Computed values

Compound; Symmetry; Method; Formation energy [eV per atom]
HP₂Rb₃Zn; #8; r²SCAN; -0.40